First-principles data

DD-RSH-CAM predicts that SrZn$_2$F$_6$ (space group P-31m, trigonal) has a calculated widest DOS gap near the Fermi level E$_F$ of 11.83 eV and a calculated HOMO-LUMO gap of 11.83 eV.

DFT-PBEsol predicts that the neutral point defect $\mathrm{As_{P}}$ (site 2 of 2) in Ga$_6$NP$_2$As$_3$ (space group C2, monoclinic) (36-atom supercell) has a calculated widest DOS gap near the Fermi level E$_F$ of 0.264 eV and a calculated HOMO-LUMO gap of 0.264 eV.